With r2SCAN, we obtain for V3Ir2Pt (space group P4/mmm, no. 123) an average volume per atom of 13.8 Å^3/atom.

Calculations on Cs2RbWF6 (space group Fm-3m, no. 225) with r2SCAN+U yield a total magnetic moment per atom of 0.30 μB/atom.

With PET-OMat-S (machine-learned potential), we obtain for Hf2Cr3Mn (space group R-3m, no. 166) an average volume per atom of 14.6 Å^3/atom.

With r2SCAN+rVV10, we obtain for LiPaZrSe4 (space group Imma, no. 74) a Js of 0.13 T and a Fermi-level spin polarization of 80 %.